PET-MAD, harmonic, on a structure that the potential relaxed and DFT didn't predicts that As2S2Sr5 (Cmcm, No. 63) has a lowest optical phonon at Γ (negative if imaginary) by a learned potential of 23 cm⁻¹, a highest phonon at Γ without the LO shift by a learned potential of 238 cm⁻¹, a lowest phonon among the waves that double the cell (negative if imaginary) by a learned potential of 19 cm⁻¹, a most imaginary phonon (negative, or 0 if there is none) by a learned potential of 0 cm⁻¹, a top of the phonon spectrum by a learned potential of 260 cm⁻¹ and a mean phonon frequency by a learned potential of 132 cm⁻¹.